Computed values

compound, symmetry, case, functional, remark, result, observed
ZrSr6O8, "Fm-3m, no. 225", -, r2SCAN, -, electron effective mass m* 0.63 m0, -
CoFeCu8, "Cmmm, no. 65", -, MACE-MPA-0 (machine-learned potential), -, lowest ω_opt(Γ) (< 0 if imaginary) 97.43 1/cm, -
MgAs4, P41212, "Ge on As's site, site 8b at 0.07 0.68 0.8", HSE06, -, ε(0/−) − Ev 0.07 eV; Ec − ε(0/−) 1.40 eV, -
NbScSi, "P4/nmm, no. 129", -, r2SCAN, -, mean atomic volume 18.6 Å3/atom, -
Mg5AgO6, "C2/m, no. 12", -, r2SCAN, -, mean atomic spin moment of silver including its induced spin density 1 μB, -
monoclinic HfO2, P21/c, Lu on Hf's site next to interstitial Cu, PBE0, -, Eb (positive if bound) for Lu_Hf^{-} + Cu_i^{3+} ⇌ (Lu_Hf–Cu_i)^{2+} 0.88 eV; Eb (positive if bound) for Lu_Hf^{-} + Cu_i^{2+} ⇌ (Lu_Hf–Cu_i)^{+} 0.61 eV; Eb (positive if bound) for Lu_Hf^{-} + Cu_i^{+} ⇌ (Lu_Hf–Cu_i)^{0} 0.34 eV; Eb (positive if bound) for Lu_Hf^{-} + Cu_i^{-} ⇌ (Lu_Hf–Cu_i)^{2-} 0.00 eV, -
amorphous Zr2Al2O7, -, "N on O's site, mean over sites, Fermi level at the valence band's top, against N2 molecules and O2 molecules", r2SCAN, the same calculation in HSE06 failed its lab check; a learned potential made the glass, formation energy in charge state +1 3.94 eV; formation energy in charge state 0 5.38 eV; formation energy in charge state -1 6.52 eV, -
CrGeO3, "Pmma, no. 51", in the ferromagnetic phase, HSE06, -, magnetic moment per atom 0.80 Bohr magnetons per atom, -
chalcopyrite magnesium silicon phosphide, "I-42d, no. 122", -, HSE06, -, calculated minimum direct band gap 2.00 eV, "band gap 2.03 eV (chalcopyrite, 298 K, pseudodirect, E perpendicular to c, photoconductivity)"
rhombohedral CsGeCl3, R3m, -, r²SCAN+rVV10, -, magnitude of CQ(Ge) 28.2 MHz; maximum germanium nuclear quadrupole resonance (NQR) frequency 4.70 MHz; principal component of the electric field gradient at the chlorine site 12.9 ×10²¹ V/m²; quadrupole asymmetry parameter for chlorine 0.01; magnitude of CQ(Cl) 25.5 MHz; maximum chlorine nuclear quadrupole resonance (NQR) frequency 12.7 MHz, -
HgCd3Te4, I-42m, electrons, HSE06 + SOC, -, 300 K Seebeck coefficient when doped to 1e+18 carriers per cubic centimeter -174 μV K⁻¹; 300 K Seebeck coefficient when doped to 1e+19 carriers per cubic centimeter -55 μV K⁻¹, -
chalcopyrite cadmium tin arsenide, -, -, r2SCAN, -, "lowest ω_opt(Γ) (< 0 if imaginary) 44.46 1/cm; lattice thermal conductivity at 300 K, averaged over x, y and z 9.116 W/(m K); lattice thermal conductivity perpendicular to the c axis at 300 K 9.084 W/(m K); c-axis lattice thermal conductivity at 300 K 9.181 W/(m K); isotopically pure lattice thermal conductivity κ_pure at 300 K, averaged over x, y and z 9.273 W/(m K)", "thermal conductivity 4 W/(m K) (298 K), thermal conductivity 4 W/(m K) (chalcopyrite, 300 K)"
Ga4MnZnS8, "P-4, no. 81", T = 600 K, r2SCAN, -, frequency ω at which the normalized cumulative κL reaches 50% 47 1/cm; frequency ω at which the normalized cumulative κL reaches 90% 79 1/cm, -
GaNi2Pd, "P4/mmm, no. 123", ε_biax = +1.6% in the (110) plane, HSE06, doubtful: it relaxed to a cell whose proportions differ from the given one's by over 8%, lowest ω_opt(Γ) (< 0 if imaginary) 101.0 1/cm, -
GaInAsSb, "Cm, no. 8", -, sX-LDA, -, calculated VBM–CBM gap 0.00 eV, -
NaNCO, "R3m, no. 160", "+2.4% (0001) biaxial strain, out-of-plane dimension fixed", HSE06, -, calculated VBM–CBM gap 5.80 eV, -